Calculated properties

When Fe5Si3 [I4/mcm] is calculated with r²SCAN, the conventional cell volume (Z = 4) is 362.2 Å³.

We ran PBE on CoPd [No. 12] and found that its conventional cell volume is 106.4 Å³ and its number of atoms in the cell is 8.

We ran PBEsol on CoPtO2 delafossite and found that its conventional cell volume (hexagonal axes) is 120.9 Å³ and its number of atoms in the cell is 12.

When V2Nb4CN5 [No. 156] is calculated with r²SCAN, the conventional cell volume is 120.8 Å³ and the number of atoms in the cell is 12.

We ran r²SCAN on BiSc3Te5Se [No. 11] and found that its conventional cell volume (20 atoms) is 609.0 Å³ and its volume per atom is 30.45 Å³.

We ran vdW-DF-C09 on CO [No. 198] and found that its conventional cell volume is 138.6 Å³ and its number of formula units Z is 4.

We ran rVV10 on Pb3Y5 [No. 193] and found that its conventional cell volume (16 atoms) is 479.2 Å³.

We ran optB86b-vdW on Lu2ZrO2I4 [P3m1] and found that its conventional cell volume is 225.5 Å³ and its number of formula units Z is 1.

We ran r²SCAN on Be2FeO3 [Cm] and found that its conventional cell volume is 197.5 Å³ and its number of formula units Z is 4.

When MnPd2Ga [Fm-3m] is calculated with optPBE-vdW, the conventional cell volume is 239.7 Å³, the number of atoms in the cell is 16 and the volume per atom is 14.98 Å³.

We ran r2SCAN+rVV10 on CrKO2F3 [No. 25] and found that its conventional cell volume is 108.6 Å³ and its number of formula units Z is 1.

When Sn3GaBa4 [No. 25] is calculated with r²SCAN, the conventional cell volume is 312.3 Å³ and the number of formula units Z is 1.

When HfGe3O8 [No. 71] is calculated with SevenNet-l3i5 (machine-learned potential), the conventional cell volume is 252.8 Å³, the number of atoms in the cell is 24 and the volume per atom is 10.53 Å³.

When WRu2Zn [Fm-3m] is calculated with r²SCAN, the conventional cell volume (16 atoms) is 224.5 Å³.

When AlCu2Mg2 [No. 71] is calculated with EAM (force field), the conventional cell volume (Z = 2) is 177.4 Å³.

When FeMo8 [No. 139] is calculated with r²SCAN, the conventional cell volume (18 atoms) is 275.4 Å³.